Computed values

Crystal & Symmetry & Method & Remark & Result \\
\hline
Heusler LiPd2Ge & Fm-3m & SCAN & - & cell volume V 214.7 Å³; number of formula units Z 4; volume per atom 13.42 Å³ \\
MgCu2-type BaPt$_2$ & - & PBEsol & - & cell volume V (24 atoms) 491.5 Å³; volume per atom 20.48 Å³ \\
zinc-blende CdTe & F-43m & Stillinger-Weber (force field) & - & cell volume V (Z = 4) 271.8 Å³ \\
rhombohedral Sn$_7$Si$_5$C$_2$ & No. 160 & optPBE-vdW & - & cell volume V (hexagonal axes) 1001 Å³; number of formula units Z 3; volume per atom 23.82 Å³ \\
orthorhombic Al$_5$N$_4$P & No. 44 & PET-OMat-S (machine-learned potential) & - & cell volume V (Z = 2) 242.4 Å³; volume per atom 12.12 Å³ \\
VPO3 & R3m & PBEsol & not the ground state & cell volume V (hexagonal axes) 186.3 Å³; number of formula units Z 3 \\
tetragonal Hf$_2$MnIr$_2$NiAl$_2$ & No. 115 & HSE06 & - & cell volume V (Z = 1) 118.0 Å³ \\
tetragonal Sr$_2$TiNbO$_6$ (strontium titanium niobium oxide) & No. 87 & SevenNet-0 (machine-learned potential) & - & cell volume V (20 atoms) 258.1 Å³ \\
AlWCN & P3m1 & PBE & - & cell volume V 48.00 Å³; number of formula units Z 1 \\
monoclinic Sr$_{16}$Sn$_7$WO$_{32}$ (strontium tin tungsten oxide) & No. 10 & r2SCANh & - & cell volume V 823.8 Å³; number of formula units Z 1; volume per atom 14.71 Å³ \\
rhombohedral Al$_2$PN & No. 160 & PBEsol & - & cell volume V (hexagonal axes, 12 atoms) 179.4 Å³; volume per atom 14.95 Å³ \\
triclinic KNa$_2$TiCl$_6$ (potassium sodium titanium chloride) & No. 1 & r2SCAN+U+rVV10 & - & cell volume V 256.3 Å³; number of atoms in the cell 10 \\
cubic Rb$_2$NaIrO$_6$ (rubidium sodium iridium oxide) & No. 225 & LDA & - & cell volume V 558.0 Å³; number of formula units Z 4; volume per atom 13.95 Å³ \\
tetragonal TaRu$_2$ intermetallic & No. 139 & PET-OMat-S (machine-learned potential) & - & cell volume V (Z = 2) 92.13 Å³ \\
tetragonal Pt$_8$In$_2$P (platinum indium phosphide) & No. 123 & r²SCAN & - & cell volume V (Z = 1) 175.0 Å³ \\
cubic PtO$_2$ (platinum oxide) & No. 225 & vdW-DF-cx & - & cell volume V 125.3 Å³; number of atoms in the cell 12 \\
Pb3CdSSe3 & P4mm & r²SCAN & - & cell volume V 219.0 Å³; number of atoms in the cell 8 \\
SnO & Cmc21 & rev-vdW-DF2 & - & cell volume V (Z = 8) 287.8 Å³ \\
BaI2 & Pnma & r²SCAN & - & cell volume V (12 atoms) 518.5 Å³; volume per atom 43.21 Å³ \\
tetragonal InGaP$_2$ (indium gallium phosphide) & No. 123 & BEEF-vdW & - & cell volume V 78.48 Å³; number of atoms in the cell 4 \\
monoclinic Cd$_5$ZnS$_4$TeSe & No. 6 & HSE06 & - & cell volume V 318.4 Å³; number of atoms in the cell 12 \\
tetragonal La$_5$In$_2$Sb (lanthanum indium antimonide) & No. 140 & r²SCAN & - & cell volume V (Z = 4) 1049 Å³ \\
Rb2NaLiSe2 & P-4m2 & PET-MAD-S 1.6 (machine-learned potential) & - & cell volume V 173.2 Å³; number of formula units Z 1; volume per atom 28.86 Å³ \\
monoclinic TeS$_2$ & No. 5 & PET-OMat-S+D3(BJ) (machine-learned potential) & doubtful: it relaxed to a cell whose proportions differ from the given one's by over 8% & cell volume V 148.2 Å³; number of atoms in the cell 6 \\
hexagonal Ag$_6$In$_2$SnSb (silver indium tin antimonide) & No. 187 & PBEsol & - & cell volume V 212.0 Å³; number of formula units Z 1 \\
trigonal Hg$_2$Zn$_2$S$_3$Se & No. 156 & PET-MAD-S 1.6 (machine-learned potential) & - & cell volume V 188.4 Å³; number of atoms in the cell 8 \\
rhombohedral TiPt$_2$S$_6$ (titanium platinum sulfide) & No. 148 & PET-OMat-S+D3(BJ) (machine-learned potential) & - & cell volume V (hexagonal axes, Z = 3) 495.7 Å³ \\
Nb2O5 & P41212 & r²SCAN & - & cell volume V 391.2 Å³; number of formula units Z 4 \\
rhombohedral InBSb$_2$ & No. 160 & r²SCAN & - & cell volume V (hexagonal axes) 601.1 Å³; number of atoms in the cell 24 \\
orthorhombic DyCoSi$_2$ (dysprosium cobalt silicide) & No. 63 & r²SCAN & - & cell volume V (Z = 4) 255.8 Å³ \\
tetragonal Rb$_2$TiCl$_4$Br$_2$ & No. 139 & r²SCAN & - & cell volume V 532.7 Å³; number of atoms in the cell 18 \\
cubic MgLaScCd intermetallic & No. 216 & LDA & - & cell volume V 401.5 Å³; number of formula units Z 4 \\